Computed values

When CaThN2 [I41/amd] is calculated with r²SCAN, the volume of the conventional unit cell (Z = 4) is 267.8 Å³. When TaNiIn2 [I4/mmm] is calculated with GGA-PBEsol, the conventional cell volume is 139.3 Å³ and the number of formula units Z is 2. We ran r²SCAN on SrC6H [P-6m2] and found that its cell volume is 85.28 Å³, its number of atoms in the cell is 8 and its volume per atom is 10.66 Å³. We ran r²SCAN on Pd2AlSn [P4/mmm] and found that its volume of the conventional unit cell is 65.44 Å³ and its number of atoms in the cell is 4.